Calculated properties

Task: estimate the r²SCAN result for hexagonal Hf<sub>3</sub>Ru<sub>3</sub>GeAs<sub>2</sub> (No. 189).
Answer: modulus of rigidity (G) 93.2 GPa, Young's modulus E 243 GPa, Poisson's ratio 0.31, crystallographic density D<sub>x</sub> 12.2 g/cc, incompressibility K 210 GPa and universal anisotropic index 0.05

Q: What does HISS give for trigonal NiAg<sub>3</sub>In<sub>2</sub> (No. 164) (remark: without LO-TO splitting)?
A: The maximum zone-center phonon frequency (no LO-TO splitting) is 163 1/cm.

Q: What does HSE give for triclinic TlPdH<sub>2</sub>Cl<sub>8</sub> (No. 2)?
A: The calculated bandgap energy is 2.12 eV.

Q: What does r²SCAN give for monoclinic La<sub>2</sub>NSeF (No. 12)?
A: The B/G ratio is 2.09, the longitudinal sound velocity is 4.21 km/s, the shear wave velocity is 2.27 km/s, the mean sound velocity v<sub>m</sub> is 2.54 km/s, the Debye temperature θ<sub>D</sub> is 269 K and the amorphous limit of the lattice thermal conductivity is 0.62 W/m·K.

Q: What does r2SCAN+rVV10 give for orthorhombic AgScNpSe<sub>4</sub> (No. 74)?
A: The E_above_hull is 32 meV per atom, the atomization energy per atom is 4.71 eV/atom, the crystallographic density D<sub>x</sub> is 6.32 g/cc and the formation energy with SOC is -1.400 eV/atom.

Task: estimate the r²SCAN result for orthorhombic Ca<sub>2</sub>Ru<sub>2</sub>Zn (No. 71).
Answer: mean net atomic charge of Ca from Bader analysis 1.31 e, mean net atomic charge of Ru from Bader analysis -1.18 e and mean net atomic charge of Zn from Bader analysis -0.27 e

Q: What does PBEsol+DMFT at 600 K with a fixed double counting give for BaV4O9 (P2/c) (double counting: fixed, bands: pbesol, kelvin: 600)?
A: The minimum of the magnetic-ion character at the VBM and at the CBM (DMFT, 0 if gapless or if the gap is set by a wide band) is 0.00 %.

Q: What does HSE give for S<sub>N</sub> in cubic K<sub>3</sub>P<sub>6</sub>N<sub>11</sub> (No. 213) (crystallographic site 12d, x/a = 0.12, y/b = 0.2, z/c = 0.45)?
A: The charge-state transition level (−/+) referenced to the VBM is 3.50 eV, the charge-state transition level (−/+) under the CBM is 1.90 eV, the charge-state transition level (3−/−) referenced to the VBM is 4.53 eV and the charge-state transition level (3−/−) under the CBM is 0.86 eV.

Q: What does r2SCAN+rVV10 give for the (100) monoclinic Tl<sub>2</sub>PdAs<sub>2</sub>Se<sub>5</sub> surface (No. 15)?
A: The E<sub>vac</sub> − E<sub>VBM</sub> is 4.67 eV.

Task: estimate the r2SCAN+rVV10 result for Pbcn Mo2C(010) on P-3m1 CaMg2Sb2(0001).
Answer: shortest interatomic distance across the interface 2.16 angstrom and interface dipole Δ 0.903 eV

Q: What does r²SCAN give for orthorhombic TiCrB<sub>4</sub> (No. 71)?
A: The mean atomic volume is 8.2 Å³/atom.

Task: estimate the SevenNet-0 (machine-learned potential) result for hexagonal Zr<sub>4</sub>CdC<sub>2</sub>As (No. 187).
Answer: formation enthalpy -0.81 eV/atom

Task: estimate the LAK result for tetragonal Ge<sub>4</sub>SSe<sub>2</sub>Te (No. 121) (remark: doubtful: it includes the strain energy of another functional's geometry).
Answer: formation enthalpy 0.20 eV/atom

Q: What does r2SCAN+rVV10 give for monoclinic Rb<sub>3</sub>ScNp<sub>2</sub>Te<sub>6</sub> (No. 12)?
A: The electron effective mass along the b axis is 0.39 m0, the effective mass of conduction electrons along a direction inclined 9° to the reciprocal lattice vector a* is 0.56 m0 and the electron effective mass in a direction tilted 9 degrees from the c axis is 0.96 m0.

Task: estimate the r2SCAN+U result for tetragonal Ba<sub>2</sub>MnO<sub>3</sub>F (No. 129).
Answer: logarithmic volume derivative of the magnetic moment 0.24 and incompressibility K 93.6 GPa

Task: estimate the r2SCAN+rVV10 result for orthorhombic BaBi<sub>2</sub>S<sub>4</sub> (No. 63).
Answer: formation enthalpy -1.05 eV/atom

Task: estimate the r²SCAN result for rhombohedral Sc<sub>4</sub>Co<sub>2</sub>NiGa (No. 166).
Answer: principal EFG component V<sub>zz</sub> at the Co site -0.21 ×10²¹ V/m², EFG asymmetry parameter η at the Co site 0.00, size of the Co NMR quadrupolar coupling C<sub>Q</sub> 2.15 MHz, highest pure quadrupole resonance frequency of cobalt 0.462 MHz, principal EFG component V<sub>zz</sub> at the Ni site 0.62 ×10²¹ V/m² and EFG asymmetry parameter η at the Ni site 0.00

Q: What does LDA give for C4H4Br2HgN2 (C2/c) (remark: doubtful)?
A: The hole effective mass (harmonic mean over directions) is 0.747 m0.

Task: estimate the r²SCAN result for orthorhombic Hf<sub>2</sub>Pd<sub>3</sub>In (No. 65).
Answer: size of the In NMR quadrupolar coupling C<sub>Q</sub> 225 MHz and highest pure quadrupole resonance frequency of indium 36.0 MHz

Q: What does r²SCAN give for Li5Au2Tl (I4/mmm)?
A: The Bader volume averaged over Li sites is 3.7 Å3, the Bader volume averaged over Au sites is 32.2 Å3 and the Bader volume averaged over Tl sites is 50.9 Å3.

Task: estimate the r2SCAN+rVV10 with HSE06 band edges result for Zn on Ga's site in MgGa2Se2S2 (R-3m).
Answer: unpaired electron count at charge +1 0.00, unpaired electron count at charge 0 1 and unpaired electron count at charge -1 0.00

Q: What does r²SCAN give for interstitial copper (Cu<sub>i</sub>) diffusion in ordered ferroelectric HZO (+1 charge state) (remark: this method missed its lab check)?
A: The barrier height for migration in the [1 0 0] direction is 1.08 eV.

Q: What does r²SCAN give for YScSe2 (R3m)?
A: The mean atomic volume is 22.4 Å³/atom.

Q: What does r2SCAN+rVV10 give for ottemannite tin sesquisulfide (No. 62)?
A: The average phonon frequency of the Sn atoms is 112 1/cm and the average phonon frequency of the S atoms is 235 1/cm.